SnCs2ClBr5 [I4mm, no. 107]; LAK (remark: doubtful); hole mass (harmonic mean over directions) 1.252 m_e
Li2RaTiSe4 [I-42m]; r²SCAN; hole mass (harmonic mean over directions) 0.791 m_e
Ba2AlGaSn2H2 [P3m1], 2 + 2 superlattice; HSE06; hole mass (harmonic mean over directions) 0.144 m_e
TiSi3C4 [R3m, no. 160]; PBEsol; hole mass (harmonic mean over directions) 0.732 m_e; shear modulus (Hill average) 85.19 GPa; Young's modulus (Hill average) 224.5 GPa; elastic constant C11 413.3 GPa; elastic constant C12 114.0 GPa
HfSnGe2O7 [C2, no. 5]; r²SCAN; hole mass (harmonic mean over directions) 1.966 m_e
C4H10 [P21/c], -2.4% biaxial strain in the (001) plane; rVV10 (remark: doubtful: two programs disagree under rVV10); hole mass (harmonic mean over directions) 3.068 m_e
In2LiNaTe4 [I-4, no. 82]; mBEEF; hole mass (harmonic mean over directions) 0.502 m_e
MgLaNO [Pmc21]; vdW-DF3-opt2 (remark: doubtful); hole mass (harmonic mean over directions) 1.005 m_e
Cs2InBiIBr5 [P1]; MS-B86bl; hole mass (harmonic mean over directions) 0.109 m_e
B5P3AsSb [R3m, no. 160]; LDA (remark: doubtful: the gap is so narrow that the bands may be inverted); hole mass (harmonic mean over directions) 0.341 m_e
Ga2BaO4 [Ama2, no. 40]; PBEsol+D3; hole mass (harmonic mean over directions) 1.364 m_e
TaInY2O7 [Ama2, no. 40]; PBEsol (remark: doubtful); hole mass (harmonic mean over directions) 2.065 m_e